Simulation summary

Calculations on sodium lanthanum iridium oxide (NaLa$_2$IrO$_6$) [No. 14] (evaluated at temperature T = 300 K) with r2SCAN yield a frequency below which heat is carried (50%) of 48 cm-1 and a frequency below which heat is carried (90%) of 123 cm-1.
Calculations on C8H13CdCl2N5O4 [P-1] with HSE06 yield a theoretical least direct gap of 4.45 eV and a theoretical band gap with spin-orbit coupling of 4.45 eV.